monoclinic C₂H₆CuISe (space group P2₁/c) was studied in r2SCAN + spin-orbit coupling, where its valence spin splitting equals 0.00 meV, its valence spin splitting coefficient α equals 0.00 eV Å, its conduction spin splitting equals 0.00 meV and its conduction spin splitting coefficient α equals 0.00 eV Å. Within r2SCAN, NbSeBr (space group R3m) is found to have an effective density of valence states at 300 K of 6.4e+20 per cm³, a distance to the next valence band of its spin of 0.07 eV and a distance to the valence top of the other spin of 0.24 eV.